CoNi₄Si₁₀ (space group I4/m) was studied in MACE-MPA-0 (machine-learned potential), where its unit cell volume (30 atoms) equals 399.3 Å³.

rock-salt ZrN was studied in PW91, where its unit cell volume (Z = 4) equals 97.55 Å³ and its volume per atom equals 12.19 Å³.

Within r²SCAN, ordered YTe₀.₅S₀.₅ (space group R3m) is found to have a unit cell volume (hexagonal axes, 12 atoms) of 300.0 Å³.

Within GGA-PBE, ordered Hf₀.₅Ti₀.₅O₂ (space group P2₁2₁2) is found to have a unit cell volume (12 atoms) of 136.5 Å³.

Within LDA, SiGe (space group Pmna) is found to have a unit cell volume of 165.0 Å³ and a number of formula units Z of 4.

Within SevenNet-l3i5 (machine-learned potential), MnGa4 (space group Im-3m) (remark: not the ground state) is found to have a unit cell volume of 176.0 Å³, a number of formula units Z of 2 and a volume per atom of 17.60 Å³.

In₂PBi (space group I4̄2d) was studied in r²SCAN, where its unit cell volume (16 atoms) equals 502.5 Å³.

LiMg₄CrF₁₂ (space group P2₁2₁2) was studied in r²SCAN, where its unit cell volume (36 atoms) equals 387.7 Å³.